{"compound": "MgGeTeO6", "space_group": "P42nm, tetragonal", "system": "temperature: 300", "method": "HSE06", "lattice thermal conductivity along the most conductive direction at 300 K from the Boltzmann transport equation with HSE06 [W/(m K)]": 27.07, "mean phonon thermal conductivity κph at 300 K for isotopically pure material (Boltzmann transport, HSE06) [W/(m K)]": 24.52, "four-phonon scattering fraction for heat-carrying phonons at 300 K (BTE, HSE06) [%]": 2.2, "phonon mean free path at 50% cumulative lattice thermal conductivity at 300 K (BTE, HSE06) [nm]": 94.0, "300 K lattice thermal conductivity (LTC) along a from the Peierls–Boltzmann equation using HSE06 [W/(m K)]": 22.06, "lattice contribution to the thermal conductivity along b at 300 K (Boltzmann transport, HSE06 hybrid functional) [W/(m K)]": 22.06}
{"compound": "Mg2InSbO6", "space_group": "R3, rhombohedral", "method": "HSE06", "lattice thermal conductivity along the most conductive direction at 300 K from the Boltzmann transport equation with HSE06 [W/(m K)]": 11.29}
{"compound": "M-YTaO4", "space_group": "C2/c", "method": "HSE06", "lattice thermal conductivity along the most conductive direction at 300 K from the Boltzmann transport equation with HSE06 [W/(m K)]": 6.46}
{"compound": "hafnium zirconium oxide Hf2ZrO3", "space_group": "P-62m, hexagonal", "system": "temperature: 300", "method": "HSE06", "lattice thermal conductivity along the most conductive direction at 300 K from the Boltzmann transport equation with HSE06 [W/(m K)]": 30.84, "mean phonon thermal conductivity κph at 300 K for isotopically pure material (Boltzmann transport, HSE06) [W/(m K)]": 31.24, "four-phonon scattering fraction for heat-carrying phonons at 300 K (BTE, HSE06) [%]": 3.1, "phonon mean free path at 50% cumulative lattice thermal conductivity at 300 K (BTE, HSE06) [nm]": 86.4, "300 K lattice thermal conductivity (LTC) along a from the Peierls–Boltzmann equation using HSE06 [W/(m K)]": 29.05, "lattice contribution to the thermal conductivity along b at 300 K (Boltzmann transport, HSE06 hybrid functional) [W/(m K)]": 29.05}
{"compound": "Mg5Ge2N6", "space_group": "Pmma, orthorhombic", "system": "temperature: 300", "method": "HSE06", "lattice thermal conductivity along the most conductive direction at 300 K from the Boltzmann transport equation with HSE06 [W/(m K)]": 27.43, "mean phonon thermal conductivity κph at 300 K for isotopically pure material (Boltzmann transport, HSE06) [W/(m K)]": 14.91, "four-phonon scattering fraction for heat-carrying phonons at 300 K (BTE, HSE06) [%]": 7.0, "phonon mean free path at 50% cumulative lattice thermal conductivity at 300 K (BTE, HSE06) [nm]": 27.0, "300 K lattice thermal conductivity (LTC) along a from the Peierls–Boltzmann equation using HSE06 [W/(m K)]": 7.45, "lattice contribution to the thermal conductivity along b at 300 K (Boltzmann transport, HSE06 hybrid functional) [W/(m K)]": 27.43}
{"compound": "YScSi2O4N2", "space_group": "C2/c, monoclinic", "system": "temperature: 300", "method": "HSE06", "lattice thermal conductivity along the most conductive direction at 300 K from the Boltzmann transport equation with HSE06 [W/(m K)]": 12.75, "mean phonon thermal conductivity κph at 300 K for isotopically pure material (Boltzmann transport, HSE06) [W/(m K)]": 9.77, "four-phonon scattering fraction for heat-carrying phonons at 300 K (BTE, HSE06) [%]": 3.0, "phonon mean free path at 50% cumulative lattice thermal conductivity at 300 K (BTE, HSE06) [nm]": 56.3, "300 K lattice thermal conductivity (LTC) along a from the Peierls–Boltzmann equation using HSE06 [W/(m K)]": 9.00, "lattice contribution to the thermal conductivity along b at 300 K (Boltzmann transport, HSE06 hybrid functional) [W/(m K)]": 7.68}